Computed values

NaDy₂TaO₆ (#146), gap: G0W0
functional: the Bethe-Salpeter equation (on r2SCAN's bands, from G0W0's gap)
remark: 4f levels left out
calculated excitation energy of the lowest bright exciton (using the G0W0 quasiparticle gap): 5.47 eV

BaWS₄ (#88)
functional: the Bethe-Salpeter equation (on r2SCAN's bands, from G0W0's gap)
calculated excitation energy of the lowest bright exciton (using the G0W0 quasiparticle gap): 2.42 eV